{"compound": "Ge solute in Ag at 800 K", "method": "r2SCAN", "ΔG_seg (bulk → GB) [eV]": -0.226, "E_seg at the most stable site [eV]": -0.431, "volume misfit of the solute atom [Å3]": 0.09}
{"compound": "S solute in Al at 600 K", "method": "r2SCAN", "ΔG_seg (bulk → GB) [eV]": -1.07, "E_seg at the most stable site [eV]": -1.35, "volume misfit of the solute atom [Å3]": 6.94}
{"compound": "Sn solute in Co at 400 K", "method": "r2SCAN", "ΔG_seg (bulk → GB) [eV]": -0.785, "E_seg at the most stable site [eV]": -1.086, "volume misfit of the solute atom [Å3]": 8.879}
{"compound": "Cl solute in Ag at 900 K", "method": "r2SCAN", "ΔG_seg (bulk → GB) [eV]": -0.466, "E_seg at the most stable site [eV]": -0.677, "volume misfit of the solute atom [Å3]": 6.503}